Within r2SCAN, Mg2Si5N8 (Cc) is found to have a vibrational free energy (50 K) of 105 meV/atom, a vibrational free energy (100 K) of 104 meV/atom, a vibrational free energy (200 K) of 100 meV/atom, a vibrational free energy (298 K) of 92 meV/atom, a vibrational free energy (600 K) of 36 meV/atom and a vibrational free energy (1000 K) of -87 meV/atom.
Pd7Li (Fm-3m) was studied in r2SCAN, where its reflectance (450 nm) equals 66 %, its reflectance (550 nm) equals 66 %, its reflectance (633 nm) equals 73 % and its reflectance (650 nm) equals 74 %.
Within HSE06, NaFeBr3 (Ama2) is found to have a sizes of the largest moments within atomic spheres (Fe) of 3.53 μB.
Within r²SCAN with HSE06 band edges, a F-for-S substitution (F(S)) in ZnDy2S4 (Pnma) (Wyckoff position 4c at (0.07, 0.25, 0.74)) (remark: 4f levels left out) is found to have a transition level above valence band (+1/-1) of 2.85 eV and a transition level below conduction band (+1/-1) of 0.47 eV.
Within r²SCAN+rVV10, RhY3Te (P2_1/m) is found to have a permittivity at 633 nm (ε1) of 2.1 and a permittivity at 633 nm (ε2) of 9.2.
Within HSEsol, Sr8AsP5 (I-4) is found to have a density of states within about 0.4 eV of the Fermi level of 0.733 states/eV per atom.
Within r²SCAN+rVV10, beta-Na2S2 is found to have a shear modulus of 18 GPa and a Young's modulus of 44 GPa.
CsPO3 (P2_1/c) was studied in HSE06, where its calculated least direct gap equals 7.13 eV and its calculated band gap with spin-orbit coupling equals 7.12 eV.
BaSe2S (Cc) was studied in r²SCAN+rVV10, where its mean Bader charge (Ba) equals 1.47 e, its mean Bader charge (Se) equals -0.48 e and its mean Bader charge (S) equals -0.51 e.
Zn7Pd4La3 (Immm) was studied in r2SCAN, where its net magnetic moment equals 0.00 μB/atom.
IrVZr (Imma) was studied in r2SCAN, where its resistivity times mean free path along worst axis equals 15.8 ×10⁻¹⁶ Ω m².
Within r2SCAN, Ba5(AsO4)3S (P21/m) is found to have a hole mass (along b) of 0.63 m_e.